{"formula": "NbOI2", "sg": "C2", "case": "T = 600 K", "xc": "r2SCAN+rVV10", "median vg (heat carriers, lowest-κ direction) [km/s]": 1.1, "κ-weighted median phonon lifetime for transport along the least conductive direction [ps]": 29}
{"formula": "RbLiAc2S4", "sg": "Cmcm", "xc": "r2SCAN+rVV10", "EFG tensor eigenvalue Vzz for Rb [×10²¹ V/m²]": 1.35, "rubidium electric field gradient (EFG) asymmetry parameter": 0.93, "size of the Rb NMR quadrupolar coupling CQ [MHz]": 4.37, "highest-frequency Rb NQR line [MHz]": 2.48, "EFG tensor eigenvalue Vzz for Li [×10²¹ V/m²]": -0.041, "lithium electric field gradient (EFG) asymmetry parameter": 0.18}
{"formula": "Pm-3m Ca3PN (110)/Fm-3m SnTe (110) interface", "xc": "r2SCAN+rVV10", "interface separation energy [J m-2]": 0.960, "shortest interatomic distance across the interface [angstrom]": 3.32, "interfacial dipole energy [eV]": -2.00}
{"formula": "Ag5MgY4", "sg": "P4/mmm", "xc": "r2SCAN", "L*": 78, "CIELAB a*": 1, "b* coordinate in CIELAB colour space": 8, "chroma in the CIE L*a*b* colour space": 8}
{"formula": "Mg3Co2Mn", "sg": "P4/mmm", "case": "with the lattice vectors of MnCo2Tl3", "xc": "rVV10", "theoretical band gap Eg [eV]": 0.00}
{"formula": "TiO(SO4)·H2O", "sg": "P212121", "xc": "r2SCAN", "isochoric specific heat capacity (298 K) [J/(g K)]": 0.832}
{"formula": "Co (0001)–1L ZrS3 interface", "xc": "r2SCAN+rVV10", "remark": "the sheet didn't stay whole", "unrelaxed work of separation W_sep [J m-2]": 2.38, "interfacial spacing [angstrom]": 1.94, "WF of the contact [eV]": 5.17, "VL shift on addition of the two-dimensional layer [eV]": -0.345}
{"formula": "TcSr2O3N", "sg": "Cmcm", "xc": "r2SCAN", "net spin moment [μB per atom]": 0.00}
{"formula": "GaRh2Y6", "sg": "Immm", "xc": "r2SCAN", "average Bader charge of Y [e]": 1.16, "average Bader charge of Rh [e]": -2.35, "average Bader charge of Ga [e]": -2.28}
{"formula": "Ag2BaSbAs", "sg": "P4/nmm", "case": "recoil-free γ-ray resonance absorption by antimony-121", "xc": "r2SCAN+rVV10", "Sb isomer shift relative to InSb [mm/s]": 0.85, "Sb quadrupole coupling constant [mm/s]": -1.67, "EFG tensor eigenvalue Vzz for Sb [×10²¹ V/m²]": 3.81, "antimony electric field gradient (EFG) asymmetry parameter": 0.00}
{"formula": "Al2Cu5Ba", "sg": "Immm", "xc": "r2SCAN", "EFG tensor eigenvalue Vzz for Ba [×10²¹ V/m²]": -4.40, "barium electric field gradient (EFG) asymmetry parameter": 0.18, "size of the Ba NMR quadrupolar coupling CQ [MHz]": 25.1, "highest-frequency Ba NQR line [MHz]": 12.6, "EFG tensor eigenvalue Vzz for Al [×10²¹ V/m²]": -2.37, "aluminum electric field gradient (EFG) asymmetry parameter": 0.10}
{"formula": "V2Te2O7F2", "sg": "P-1", "xc": "r2SCAN+U+rVV10 and HSE06", "wavenumber ν̃ of the most intense IR line [1/cm]": 601, "band strength A of the most intense IR absorption [km/mol]": 1527, "sum of IR intensities [km/mol]": 10930, "wavenumber of the highest-lying longitudinal polar phonon [1/cm]": 1028}
{"formula": "MoO3", "sg": "P6_3", "xc": "r2SCAN", "remark": "signs depend on the cell's orientation", "second harmonic generation (SHG) coefficient d33 [pm/V]": 39.0, "second harmonic generation (SHG) coefficient d31 [pm/V]": 25.2}
{"formula": "Zn2Mg2SeTe3", "sg": "P3m1", "xc": "SevenNet-0+D3(BJ) (machine-learned potential)", "elastic stiffness c44 [GPa]": 10.98, "Hill-averaged Poisson ratio": 0.366, "longitudinal sound velocity vl (polycrystalline) [km/s]": 3.674, "polycrystalline transverse sound velocity [km/s]": 1.692, "Debye temperature (elastic) [K]": 185.0}
{"formula": "α-SnSe", "case": "indium substitutional on tin, at the allowed chemical potentials that minimize its formation energy", "xc": "r2SCAN+rVV10 with HSE06 band edges", "remark": "further charges may be stable", "formation energy E_f of the defect with charge 0 for a Fermi level at the top of the valence band [eV]": 0.81, "formation energy E_f of the defect with charge -1 for a Fermi level at the top of the valence band [eV]": 0.99}
{"formula": "HgCd2MgSe4", "sg": "I-42m", "xc": "r2SCAN", "lowest optical-branch frequency at the BZ center (negative for an imaginary mode) [1/cm]": 33.77, "direction-averaged lattice contribution to the thermal conductivity at 300 K [W/(m K)]": 1.971, "κph(300 K) perpendicular to the c axis [W/(m K)]": 2.020, "isotropic average of the lattice thermal conductivity tensor at 300 K in the absence of isotopic disorder [W/(m K)]": 1.984}
{"formula": "Ru3Ni", "sg": "Pmm2", "case": "-0.75% biaxial strain in the (001) plane", "xc": "rev-vdW-DF2", "theoretical band gap Eg [eV]": 0.00}
{"formula": "La2O3", "sg": "R-3c", "xc": "r2SCAN", "average ħω_LO [meV]": 65}
{"formula": "y-Y2Si2O7", "case": "silicon vacancy defect, site 2e, (x, y, z) = (0.15, 0.25, 0.57), μ limit with the lowest defect E_form", "xc": "r2SCAN with HSE06 band edges", "formation energy E_f of the defect with charge +1 for a Fermi level at the top of the valence band [eV]": 3.12, "formation energy E_f of the defect with charge 0 for a Fermi level at the top of the valence band [eV]": 5.46, "formation energy E_f of the defect with charge -1 for a Fermi level at the top of the valence band [eV]": 8.52, "formation energy E_f of the defect with charge -2 for a Fermi level at the top of the valence band [eV]": 11.53}
{"formula": "HfLi2F6", "sg": "P-31m", "case": "fluorine interstitial", "xc": "r2SCAN with HSE06 band edges", "E_ZPL (electron capture, initial charge 0) [eV]": 7.09, "Franck–Condon shift for electron capture at charge 0 [eV]": 2.63, "average vibrational quantum for electron capture by a centre of charge 0 [meV]": 49, "Huang–Rhys factor S (lower bound, electron capture, q = 0)": 53.4, "classical nonradiative multiphonon (NMP) barrier for electron capture in charge state 0 [eV]": 1.89, "emission peak energy for radiative electron capture in charge state 0 [eV]": 4.46}
{"formula": "baddeleyite-type TiO2", "sg": "P21/c", "case": "at 300 K", "xc": "r2SCAN", "frequency ω at which the normalized cumulative κL reaches 50% [1/cm]": 133, "frequency ω at which the normalized cumulative κL reaches 90% [1/cm]": 347}
{"formula": "TlCdLa", "sg": "P6_3/mmc", "xc": "r2SCAN", "Drude plasma energy ħΩ_p [eV]": 3.04, "RMS Fermi velocity [×10⁵ m/s]": 4.45, "resistivity–mean free path product (ρλ) [×10⁻¹⁶ Ω m²]": 25.6, "lowest plasma frequency ωp [eV]": 2.95, "ωp,max [eV]": 3.22, "resistivity × MFP along the best axis [×10⁻¹⁶ Ω m²]": 21.4}
{"formula": "InGa3AsBi3", "sg": "Amm2", "xc": "HSE06", "V/N [Å³/atom]": 31.0}
{"formula": "CoLa2BaO5", "sg": "P4/mbm", "xc": "r2SCAN", "formation energy [eV per atom]": -2.91}